DFT results

We ran r²SCAN+rVV10 on Sc₃In₃HfSe₈ (R3̄m, #166) and found that its K/μ is 1.50, its longitudinal elastic wave velocity (vl) is 3.77 km s⁻¹, its sound velocity vT (shear mode) is 2.24 km s⁻¹, its average speed of sound is 2.48 km s⁻¹, its θ_Debye is 249 K and its minimum lattice contribution to the thermal conductivity is 0.52 W m⁻¹ K⁻¹.
When ScNi₂Ge₃ (I4/mmm, #139) is calculated with r2SCAN, the R(450 nm) is 51 %, the R(550 nm) is 52 %, the R(633 nm) is 52 % and the R(650 nm) is 52 %.
When Sc₆As₃P₂Te (C2/m, #12) is calculated with r2SCAN, the Fermi-level density of states is 0.19 per eV per atom.
When ZrTi₂Ni₄Sb₄ (I4̄2m, #121) is calculated with r2SCAN, the zz component of the Zr electric-field-gradient tensor in its principal axis system is -0.80 ×10²¹ V/m², the zirconium electric field gradient (EFG) asymmetry parameter is 0.00, the Zr quadrupolar coupling magnitude is 3.41 MHz, the Zr NQR frequency ν_NQR (highest line) is 1.02 MHz, the zz component of the Ti electric-field-gradient tensor in its principal axis system is 0.22 ×10²¹ V/m² and the titanium electric field gradient (EFG) asymmetry parameter is 0.00.
When a (010) slab of Cu₃PSe₃S (Cm, #8) (terminated by a half layer of CuSe over CuSe, from the bulk band edges) is calculated with r2SCAN, the surface electron affinity (EA) is 4.76 eV.
We ran MACE-MPA-0 (machine-learned potential) on YPtGe (P6₃mc, #186) and found that its minimum optical phonon frequency ω_min at the Γ point (imaginary modes negative) is 66.53 cm^-1.
When HgB4O7 (Pmn21) is calculated with r2SCAN (remark: signs depend on the cell's orientation), the nonlinear optical coefficient d32 is -6.85 pm/V, the nonlinear optical coefficient d33 is 5.00 pm/V and the nonlinear optical coefficient d31 is -4.60 pm/V.
We ran r2SCAN on VPd₁₂Bi₃ (P4/mmm, #123) and found that its DOS(EF) (with SOC) is 0.65 per eV per atom.
We ran HSE06 on the (10-11) surface of Ba5Mn3O12F (P63/m) (ending in half a plane of O over Ba, half a plane of O and O, from the bulk band edges) and found that its surface electron affinity (EA) is 1.89 eV.
When the (10-10) surface of hexagonal K2SiF6 (P63mc) (ending in half a plane of K over F) is calculated with r2SCAN, the outward relaxation of surface K atoms relative to the slab center is -0.32 Å.
We ran r2SCAN on CaRh₃GaGe (P6̄m2, #187) and found that its bare conduction-electron plasma energy Ep is 5.62 eV, its smallest principal Drude plasma energy ħω_p is 3.10 eV, its lowest plasmon energy is 12.41 eV, its negative of the ratio of the real to the imaginary part of the permittivity at 633 nm is 0.34, its opaque-surface solar absorptance α_sol is 37 % and its daylight transmittance of a 10 nm film is 31 %.
When Mn3GeC (R-3m) (double counting: fixed, bands: pbesol, kelvin: 600) is calculated with PBEsol+DMFT at 600 K with a fixed double counting, the relative DMFT spectral weight of the magnetic ions at the poorer gap edge (taken as 0 for no gap or a gap set by a wide band) is 0.00 % and the DMFT lasting moment m averaged over the Mn sites is 1.23 μB.